r²SCAN+rVV10 with HSE06 band edges run on GaAlSb2 in I-42d, #122, Sb_Al defect, in the growth that favours it most (remark: further charges may be stable) finished: defect formation energy E^f for a mid-gap Fermi level = 1.59 eV
r²SCAN with the coupling to phonons run on YSc2O4 in Cmcm, #63 finished: Sommerfeld constant γ from r2SCAN = 3.23 mJ/(mol K²)
r²SCAN+rVV10 run on C16H16CdN6O8 in P-1, #2 finished: shortest C–H distance = 1.08 Å, shortest O–N distance = 1.24 Å, shortest C–O distance = 1.25 Å, shortest C–N distance = 1.33 Å, closest C–C contact distance = 1.38 Å, shortest Cd–O distance = 2.30 Å
r²SCAN run on CaNbF6 in C2, #5 finished: net magnetic moment μ = 0.12 μB per atom
r²SCAN+U run on Cu2RhO2(SeO4) in C2/c, #15 finished: volume = 11.1 A^3/atom
r²SCAN run on NaAg2BiO4 in P4/nmm, #129 finished: electronic density of states N(EF) with SO coupling = 0.24 per eV per atom
r²SCAN+U+rVV10 run on MnGe3Br8 in R-3m, #166 finished: K0 = 20 GPa
PBEsol run on GaAlPSb in P3m1, #156 finished: polycrystalline shear modulus in the Voigt-Reuss-Hill approximation = 32.44 GPa, E_Hill = 82.93 GPa, C11 = 103.9 GPa, C12 = 43.15 GPa, C13 = 31.55 GPa, C33 = 143.1 GPa
r²SCAN run on Rb2HPO4·2H2O in P21/c (remark: without LO-TO splitting) finished: ω_max(Γ) = 3406 1/cm
r²SCAN run on MgGaAlGe in R3m finished: per-atom electron population of the occupied Ga(4s) states = 1.3, occupied Ga 4s band centre relative to EF = -5.85 eV, per-atom electron population of the occupied Ga(4p) states = 2.5, occupied Ga 4p band centre relative to EF = -2.87 eV, per-atom electron population of the occupied Al(3p) states = 2.0, occupied Al 3p band centre relative to EF = -4.34 eV
PBEsol run on PdAu3Zn4 in P4/mmm, #123 finished: average DOS within approximately ±0.2 eV of the Fermi level = 0.275 states/eV per atom
r²SCAN run on YZnGa2 in Cmcm, #63 finished: λ_dip (reflectance) = 700 nm, reflectance at the dip = 56 %
r²SCAN+rVV10 run on La6Rh2IrTe3 in C2/m, #12, 193Ir Mössbauer spectrum finished: isomer shift (IS) at the Ir site relative to Ir metal = 3.72 mm/s
a dielectric-dependent hybrid + SOC run on SrZrO3/PbZr0.75Ti0.25O3, strained to SrZrO3 (001) finished: valence band offset (SrZrO3 relative to PbZr0.75Ti0.25O3) = -1.34 eV, calculated bandgap of SrZrO3 = 5.93 eV, calculated bandgap of PbZr0.75Ti0.25O3 = 3.23 eV
r²SCAN+rVV10 run on Rb3Zr2P5S18 in Cc, #9 finished: bulk-to-shear modulus ratio = 2.73, P-wave velocity VP = 2.99 km s⁻¹, speed of sound (transverse waves) = 1.48 km s⁻¹, average sound velocity = 1.66 km s⁻¹, characteristic Debye temperature Θ = 165 K, minimum lattice contribution to the thermal conductivity = 0.37 W/m·K
HSE06 run on BaRu2O8 in C2/m, #12 finished: conduction-band effective mass = 2.90 m_e
HSE06 + SOC run on MgSe/InP, strained to InP (110) (remark: this method failed a lab check: barrier for electrons) finished: conduction band offset (InP relative to MgSe) = -0.768 eV
r²SCAN run on K3CeTa2O9 in P-3m1, #164 finished: EFG Vzz (Ta) = 3.06 ×10²¹ V/m², EFG asymmetry parameter η at the Ta site = 0.00, magnitude of the Ta quadrupole coupling constant = 234 MHz, highest ν_NQR(Ta) = 50.2 MHz
r²SCAN+rVV10 run on Ba3Sb4O(001) surface in P21/c, #14, Ba-terminated, with Ba and Sb beneath, from the bulk band edges finished: surface EA = 2.10 eV
r²SCAN+rVV10 run on Mg5Al(OH)13·4H2O in P1, #1 finished: EFG Vzz (Al) = -2.25 ×10²¹ V/m², EFG asymmetry parameter η at the Al site = 0.80, magnitude of the Al quadrupole coupling constant = 7.98 MHz, highest ν_NQR(Al) = 2.18 MHz
r²SCAN+rVV10 with HSE06 band edges run on P42/mnm SnO2(100) on F-43m GaN(100), fit 2 finished: valence band offset (SnO2 relative to GaN) = -1.04 eV, conduction band offset (SnO2 relative to GaN) = -1.19 eV
r²SCAN run on Zn3(AsO4)2 in P21/c, #14 finished: highest polar longitudinal optical phonon frequency = 914 1/cm
r²SCAN run on Mn2Pd9Cu in P4/mmm, #123 finished: N_3d(EF) of Mn in states/(eV·Mn atom) = 0.15, N_4d(EF) of Pd in states/(eV·Pd atom) = 0.97, N_3d(EF) of Cu in states/(eV·Cu atom) = 0.15
r²SCAN run on Zr2O(AsO4)2 in C2/m, #12 finished: calculated direct gap Eg^dir = 4.80 eV
r²SCAN run on AgCd2GaO4 in I-42m finished: ρ_calc = 6.53 g/cm³, formation energy with respect to competing phases = 81 meV/atom, E_coh = 3.64 eV atom⁻¹
r²SCAN run on Mg7Si4O14(OH)2 in C2, #5 finished: E_form = -2.85 eV atom⁻¹
r²SCAN + SOC run on Ca3C3Se in P-6m2 finished: intrinsic σ/τ along the a axis at 900 K = 0.0015 ×10¹⁸ per Ω m s, undoped conductivity σ along lattice vector c divided by scattering time τ at 900 K = 0.0025 ×10¹⁸ per Ω m s
r²SCAN run on La4Rh3Ga in Pmm2, #25 finished: average QTAIM atomic volume of La = 23.4 Å^3, average QTAIM atomic volume of Rh = 26.7 Å^3, average QTAIM atomic volume of Ga = 24.1 Å^3
r²SCAN run on Sr2Ca6PtAg in Fm-3m, #225 finished: mean interband ε″ (800–2500 nm) = 24
r²SCAN run on NbIrSi in Pnma (remark: without LO-TO splitting) finished: ω_max(Γ) = 448 1/cm
r²SCAN run on MoWPt4 in Pmmn, #59, 2 + 2 superlattice finished: ρ_calc = 19.32 g/cm³, mean NN distance = 2.732 Å, lattice constant a = 2.765 Å, b lattice parameter = 3.966 Å, c lattice constant = 16.62 Å, mean W–neighbor distance (12 nearest neighbors) = 2.774 Å
r²SCAN run on NpAl3 in Pm-3m, #221 finished: ⟨q_Bader⟩(Np) = 0.52 e, ⟨q_Bader⟩(Al) = -0.17 e